* Mn4Fe2Si5Ge (Imm2, orthorhombic): r²SCAN mean distance from Si to its 6 nearest neighbours 2.438 Å